PET-OMAD-S (machine-learned potential) predicts that B82-Zr2Al (P6_3/mmc) has a volume of the unit cell (6 atoms) of 119.7 Å³.

DFT (PBEsol) gives Zr2Al3 (Fdd2) a volume of the conventional unit cell (40 atoms) of 731.6 Å³ and a volume per atom of 18.29 Å³.

DFT (r2SCAN) gives Nb2VMn3 (P4/mmm) a unit cell volume (6 atoms) of 80.22 Å³ and a volume per atom of 13.37 Å³.

optB86b-vdW predicts that hcp ruthenium (P6_3/mmc) has a unit cell volume of 27.12 Å³ and a number of atoms in the cell of 2.

MS-PBEl predicts that chalcopyrite copper gallium diselenide has a cell volume of 354.7 Å³ and a number of formula units Z of 4.

DFT (r2SCAN) predicts that trigonal Pb3Sn3S4Se2 (P3m1) has a unit cell volume of 319.9 Å³ and a number of formula units Z of 1.

r2SCAN+rVV10 gives rhombohedral Li2HgSc2Te5 (R3m) a volume of the conventional unit cell (hexagonal axes) of 819.0 Å³ and a number of atoms in the cell of 30.

DFT (r2SCAN) gives Cs2ScInSn3 (Pnma) a unit cell volume of 1569 Å³, a number of atoms in the cell of 28 and a volume per atom of 56.03 Å³.

GAM predicts that rock-salt indium phosphide (Fm-3m) has a unit cell volume of 173.4 Å³ and a number of formula units Z of 4.

DFT (r2SCAN) predicts that cubic silver niobate has a volume of the unit cell (5 atoms) of 62.16 Å³.

HISS gives triclinic AgZnInTe3 (P1) a volume of the unit cell of 191.5 Å³, a number of atoms in the cell of 6 and a volume per atom of 31.91 Å³.

DFT (r2SCAN) gives orthorhombic scandium oxyfluoride (ScOF) (Pca2_1) a conventional cell volume (Z = 4) of 134.4 Å³ and a volume per atom of 11.20 Å³.

DFT (r2SCAN) gives hexagonal calcium diboride (CaB2) (P6/mmm) a cell volume V of 36.54 Å³ and a number of formula units Z of 1.

DFT (PBEsol) gives monoclinic Na5CuO4 (C2/m) a volume of the unit cell (20 atoms) of 276.0 Å³ and a volume per atom of 13.80 Å³.

DFT (r2SCAN) predicts that LaRu2Si2 (I4/mmm) has a unit cell volume (10 atoms) of 178.8 Å³.

r2SCAN+rVV10 gives tetragonal cesium tetrafluoromanganate(II) (Cs2MnF4) (I4/mmm) (remark: not the ground state) a conventional cell volume of 268.8 Å³, a number of atoms in the cell of 14 and a volume per atom of 19.20 Å³.

DFT (r2SCAN) gives trigonal SnSbTe (P-3m1) a unit-cell volume (Z = 4) of 400.9 Å³ and a volume per atom of 33.41 Å³.

r2SCAN+rVV10 predicts that orthorhombic indium bismuthide (InBi) (Pnnm) has a volume of the conventional unit cell (8 atoms) of 285.9 Å³ and a volume per atom of 35.74 Å³.

DFT (r2SCAN) gives monoclinic ScGa2AlO6 (C2/c) a cell volume (Z = 4) of 429.6 Å³ and a volume per atom of 10.74 Å³.

DFT (PBEsol) gives CuO (P42/mmc) a unit cell volume (4 atoms) of 42.65 Å³.

DFT (r2SCAN) predicts that GaScO3 (R3m) has a volume of the unit cell (hexagonal axes, Z = 3) of 174.7 Å³.

DFT (PBEsol) gives tetragonal PZT 50/50 (Pb2ZrTiO6) (P4/mmm) a volume of the conventional unit cell of 131.2 Å³ and a number of atoms in the cell of 10.

rev-vdW-DF2 gives tetragonal RbLiSe (P4/nmm) a unit-cell volume (Z = 2) of 160.9 Å³.

SevenNet-l3i5 (machine-learned potential) gives orthorhombic Ni3PdPt2Si3 (Amm2) a volume of the unit cell (Z = 2) of 240.3 Å³ and a volume per atom of 13.35 Å³.

DFT-LDA predicts that rhombohedral SnPb3S3Se (R3m) has a volume of the conventional unit cell (hexagonal axes, Z = 3) of 594.5 Å³.

DFT (r2SCAN) gives orthorhombic CuMg2AlSe4 (Pmn2_1) a unit cell volume (Z = 2) of 383.0 Å³.

DFT (PBE) gives Ti3Zn2 (I4/mmm) a unit cell volume of 160.2 Å³ and a number of formula units Z of 2.

DFT-LDA gives orthorhombic In5P2Sb3 (Imm2) a cell volume V of 601.4 Å³ and a number of atoms in the cell of 20.

SOGGA gives cubic YHfInGa (F-43m) a unit cell volume of 341.5 Å³ and a number of formula units Z of 4.

DFT (r2SCAN) predicts that rhombohedral MgHg4S4Se (R3m) has a conventional cell volume (hexagonal axes) of 781.5 Å³ and a number of formula units Z of 3.

revPBE gives BaNd2ZnO5 (I4/mcm) a unit cell volume of 554.8 Å³, a number of formula units Z of 4 and a volume per atom of 15.41 Å³.

SevenNet-l3i5 (machine-learned potential) gives rhombohedral InAl3O6 (R3) a unit cell volume (hexagonal axes) of 292.0 Å³ and a number of atoms in the cell of 30.